PtBi4 (C2/c, monoclinic) by r2SCAN+rVV10 -> interband contribution to ε2 at 3 eV 17, interband contribution to ε2 at 5 eV 5.7
ScRh2Si (Cmcm, orthorhombic) by r2SCAN meta-GGA -> interband contribution to ε2 at 0.5 eV 39, interband contribution to ε2 at 0.75 eV 33, interband contribution to ε2 at 1 eV 18, interband contribution to ε2 at 1.25 eV 15, interband contribution to ε2 at 1.5 eV 14, interband contribution to ε2 at 2 eV 21
SrRuIr2Ga4 (R-3m, rhombohedral) by r2SCAN meta-GGA -> interband contribution to ε2 at 0.5 eV 14, interband contribution to ε2 at 0.75 eV 23, interband contribution to ε2 at 1 eV 28, interband contribution to ε2 at 1.25 eV 23, interband contribution to ε2 at 1.5 eV 22, interband contribution to ε2 at 2 eV 17
Au2Zn3 (Cmcm, orthorhombic) by r2SCAN meta-GGA -> interband contribution to ε2 at 3 eV 12, interband contribution to ε2 at 5 eV 4.1
In7Ga2 (P-31m, trigonal) by r2SCAN meta-GGA -> interband contribution to ε2 at 3 eV 6.4, interband contribution to ε2 at 5 eV 1.1
NbPdS2 (P63/mmc, hexagonal) by r2SCAN meta-GGA -> interband contribution to ε2 at 3 eV 9.0, interband contribution to ε2 at 5 eV 11
Ca2Ag3Sn2 (C2/m, monoclinic) by r2SCAN meta-GGA -> interband contribution to ε2 at 3 eV 10, interband contribution to ε2 at 5 eV 5.1
La4Rh7P6 (Im-3m, cubic) by r2SCAN meta-GGA -> interband contribution to ε2 at 0.5 eV 54, interband contribution to ε2 at 0.75 eV 53, interband contribution to ε2 at 1 eV 34, interband contribution to ε2 at 1.25 eV 22, interband contribution to ε2 at 1.5 eV 17, interband contribution to ε2 at 2 eV 18
Fe2VGa (P4/mmm) by r2SCAN meta-GGA -> interband contribution to ε2 at 0.5 eV 56, interband contribution to ε2 at 0.75 eV 45, interband contribution to ε2 at 1 eV 34, interband contribution to ε2 at 1.25 eV 38, interband contribution to ε2 at 1.5 eV 37, interband contribution to ε2 at 2 eV 34
Mg5Pd6Si (Cmmm) by r2SCAN meta-GGA -> interband contribution to ε2 at 3 eV 7.2, interband contribution to ε2 at 5 eV 4.9
AcHg2Al2 (P4/nmm, tetragonal) by r2SCAN meta-GGA -> interband contribution to ε2 at 3 eV 19, interband contribution to ε2 at 5 eV 5.0
YRhCu4 (Cmmm, orthorhombic) by r2SCAN meta-GGA -> interband contribution to ε2 at 3 eV 9.9, interband contribution to ε2 at 5 eV 5.6